First-principles data

* wurtzite-stannite copper zinc silicon selenide: r2SCAN total magnetic moment per formula unit 0.00 μB
* tetragonal LiYO2: r2SCAN total magnetic moment per formula unit 0.00 μB
* Tb3Cu4Ge4 (Immm): r2SCAN (remark: 4f moments left out) total magnetic moment per formula unit 0.00 μB
* NbFeAs (F-43m): r2SCAN total magnetic moment per formula unit 0.00 μB
* CeUSb2 (P4/mmm): r2SCAN (remark: the magnetic order is undecided) total magnetic moment per formula unit 3.89 μB
* Sr9Bi3Ir8O36 (R3): r2SCAN total magnetic moment per formula unit 0.00 μB
* Hf3VN4 (Pmmm): BLYP total magnetic moment per formula unit 0.00 μB
* Y4HfN5 (I4/m): r2SCAN+rVV10 total magnetic moment per formula unit 0.00 μB
* Au2RuO5 (P21/m): r2SCAN total magnetic moment per formula unit 0.00 μB
* Sr3Ru2O7 (Ccce): r2SCAN (remark: the magnetic order is undecided) total magnetic moment per formula unit 4.00 μB
* Heusler Co2TiAl: r2SCAN (remark: in its own antiferromagnetic order) total magnetic moment per formula unit 0.00 μB
* Co3Cu (Pmmn): LDA (remark: another spin order may be lower) total magnetic moment per formula unit 4.80 μB